Computed values

1. Y6Ge3S14 (P3): r2SCAN shifted to the HSE06 gap theoretical absorption threshold measured from the band-gap energy 0.14 eV, optical absorption edge at 10 μm⁻¹ (direct transitions only) 2.78 eV, direct optical absorption coefficient α at λ = 589 nm 0.00 per μm, photovoltaic efficiency limit of a 0.5 μm film from direct optical transitions 17.4 %
2. MoP4O12 (P-1): r2SCAN+U shifted to the HSE06 gap theoretical absorption threshold measured from the band-gap energy 0.36 eV, optical absorption edge at 10 μm⁻¹ (direct transitions only) 3.14 eV, direct optical absorption coefficient α at λ = 589 nm 0.00 per μm, photovoltaic efficiency limit of a 0.5 μm film from direct optical transitions 3.4 %
3. TeSe2 (P2): r2SCAN+rVV10 shifted to the HSE06 gap theoretical absorption threshold measured from the band-gap energy 0.17 eV, optical absorption edge at 10 μm⁻¹ (direct transitions only) 1.35 eV, direct optical absorption coefficient α at λ = 589 nm 19 per μm, photovoltaic efficiency limit of a 0.5 μm film from direct optical transitions 24.5 %
4. Sr4GaON3 (Pbca): r2SCAN shifted to the HSE06 gap theoretical absorption threshold measured from the band-gap energy 0.62 eV, optical absorption edge at 10 μm⁻¹ (direct transitions only) 3.39 eV, direct optical absorption coefficient α at λ = 589 nm 0.00 per μm, photovoltaic efficiency limit of a 0.5 μm film from direct optical transitions 7.4 %
5. Na2BiNpO6 (P2_1/c): r2SCAN shifted to the HSE06 gap+SOC theoretical absorption threshold measured from the band-gap energy 0.03 eV, optical absorption edge at 10 μm⁻¹ (direct transitions only) 2.86 eV, direct optical absorption coefficient α at λ = 589 nm 5.5 per μm, photovoltaic efficiency limit of a 0.5 μm film from direct optical transitions 26.5 %
6. Sr2EuSbBr3 (P4/mmm): r2SCAN+rVV10 shifted to the HSE06 gap theoretical absorption threshold measured from the band-gap energy 0.02 eV, optical absorption edge at 10 μm⁻¹ (direct transitions only) 3.12 eV, direct optical absorption coefficient α at λ = 589 nm 8.2 per μm, photovoltaic efficiency limit of a 0.5 μm film from direct optical transitions 25.8 %
7. RbLaPuCl6 (P-31c): r2SCAN+rVV10 shifted to the HSE06 gap theoretical absorption threshold measured from the band-gap energy 0.00 eV, optical absorption edge at 10 μm⁻¹ (direct transitions only) 1.73 eV, direct optical absorption coefficient α at λ = 589 nm 5.9 per μm, photovoltaic efficiency limit of a 0.5 μm film from direct optical transitions 27.8 %
8. Rb2Eu2BiSb (P4mm): r2SCAN+rVV10 shifted to the HSE06 gap theoretical absorption threshold measured from the band-gap energy 0.11 eV, optical absorption edge at 10 μm⁻¹ (direct transitions only) 1.74 eV, direct optical absorption coefficient α at λ = 589 nm 8.9 per μm, photovoltaic efficiency limit of a 0.5 μm film from direct optical transitions 28.4 %